1. monoclinic Mo3S4Te2 [Cm, #8]: PBE+D3(BJ) cell volume V 348.8 Å³, number of atoms in the cell 18
2. D022 Pd3Ta [I4/mmm, #139]: r2SCAN meta-GGA cell volume V (Z = 2) 121.4 Å³
3. orthorhombic PbSe [Cmcm, #63]: rev-vdW-DF2 cell volume V 229.6 Å³, number of formula units Z 4
4. NbWMo4 [Cmmm]: BEEF-vdW cell volume V (12 atoms) 195.2 Å³, volume per atom 16.27 Å³
5. rhombohedral Au2Mg2Si2Sr [R-3m, #166]: PET-MAD-S 1.6 (machine-learned potential) cell volume V (hexagonal axes) 436.3 Å³, number of atoms in the cell 21
6. cubic GaIn2K [F-43m, #216]: DFT (PBEsol) cell volume V 410.7 Å³, number of formula units Z 4
7. orthorhombic CsHO [Cmc21, #36]: r2SCANh cell volume V 221.6 Å³, number of formula units Z 4
8. K6PdPb2 [R-3m]: r2SCAN meta-GGA cell volume V (hexagonal axes, Z = 3) 1096 Å³
9. WMoC2 [Imm2]: PET-MAD-S 1.6 (machine-learned potential) cell volume V 167.4 Å³, number of formula units Z 4, volume per atom 10.46 Å³
10. Rb3Cr5O9 [P31m]: PBE+U cell volume V 424.0 Å³, number of atoms in the cell 17
11. Hg2SO4 [P2/c]: r2SCAN+D3(BJ) cell volume V (14 atoms) 232.5 Å³
12. monoclinic O4SiSn [Cc, #9]: DFT (PBE) cell volume V 516.0 Å³, number of formula units Z 4, volume per atom 21.50 Å³
13. tetragonal TiW [P4/nmm, #129]: PET-OMAD-S (machine-learned potential) cell volume V 63.74 Å³, number of formula units Z 2
14. Zr2RuCo3 [R-3m]: HSE06 hybrid DFT (remark: doubtful: the cells may be in different spin or electronic states, so their differences needn't come from the stated change) cell volume V (hexagonal axes) 251.2 Å³, number of formula units Z 3
15. ClH4N phase III: DFT (PBEsol) cell volume V (6 atoms) 54.15 Å³, volume per atom 9.024 Å³
16. tetragonal GeP4Sr2 [P-4c2, #116]: r2SCAN meta-GGA cell volume V (Z = 2) 364.3 Å³, volume per atom 26.02 Å³
17. Th2Fe3Si4 [Cmcm]: r2SCAN meta-GGA cell volume V (36 atoms) 601.9 Å³, volume per atom 16.72 Å³
18. orthorhombic Cu3Er2RbSe5 [Cmcm, #63]: r2SCAN meta-GGA cell volume V 999.2 Å³, number of atoms in the cell 44
19. tetragonal Ru2TaTi [P4/mmm, #123]: r2SCAN meta-GGA cell volume V 60.34 Å³, number of atoms in the cell 4
20. rhombohedral O3Sc2 [R-3c, #167]: DFT (PBE) cell volume V (hexagonal axes) 355.9 Å³, number of atoms in the cell 30
21. Rh2Cu [P-3m1]: r2SCAN meta-GGA cell volume V 39.42 Å³, number of formula units Z 1
22. tetragonal Co2FeNi2Zn [P4/mmm, #123]: r2SCAN meta-GGA cell volume V 67.92 Å³, number of formula units Z 1
23. orthorhombic Ag2SSnTe2 [Cmc21, #36]: r2SCAN+rVV10 cell volume V 709.7 Å³, number of formula units Z 4
24. trigonal AgAlS6Ti2 [P-31m, #162]: r2SCAN meta-GGA cell volume V (10 atoms) 200.2 Å³